Calculated properties

## InTaO4 (C2/m)
rVV10 results
remark: doubtful: it includes the strain energy of another functional's geometry
E_f: -2.47 eV per atom